Computed values

Compound; Symmetry; Theory; Result
Au4Ti; No. 87; SevenNet-0 (machine-learned potential); unit cell volume (Z = 2) 174.9 Å³
SnCs2S3; No. 12; r2SCAN+rVV10; "unit cell volume 856.6 Å³; number of atoms in the cell 24"
PtF2Br2; No. 65; rVV10; "unit cell volume (Z = 2) 192.1 Å³; volume per atom 19.21 Å³"
SnAu2Sb2; No. 166; MACE-MPA-0 (machine-learned potential); unit cell volume (hexagonal axes, 15 atoms) 373.9 Å³
LiTiPtTl; F-43m; MS-B86bl; "unit cell volume (16 atoms) 259.9 Å³; volume per atom 16.24 Å³"
Ag2MgGeO4; Pc; r²SCAN; unit cell volume (16 atoms) 220.5 Å³
Al2SiSe; No. 122; r²SCAN; unit cell volume (16 atoms) 374.9 Å³
BaHBrCl; No. 6; optB88-vdW; "unit cell volume 220.7 Å³; number of atoms in the cell 8"
In2Hf3Sr3C2; No. 115; DFT-LDA; unit cell volume (10 atoms) 218.5 Å³
Al2Ga3InP6; No. 1; r²SCAN; "unit cell volume (12 atoms) 254.3 Å³; volume per atom 21.19 Å³"
Cs3TlNi2F9; P-3m1; r2SCAN+U; "unit cell volume 246.4 Å³; number of formula units Z 1"
Ag2Ir2Ca3SrN2; No. 51; r²SCAN; unit cell volume (20 atoms) 400.4 Å³
Nb3TiB4; No. 25; vdW-DF3-opt1; "unit cell volume 88.56 Å³; number of formula units Z 1"
VTa3Nb2; No. 166; r²SCAN; unit cell volume (hexagonal axes, 18 atoms) 321.9 Å³
Ag2CdSiSe2Te2; C2; MACE-MPA-0 (machine-learned potential); "unit cell volume 472.3 Å³; number of atoms in the cell 16"
Nb2B3; No. 63; r²SCAN; "unit cell volume (Z = 4) 201.7 Å³; volume per atom 10.08 Å³"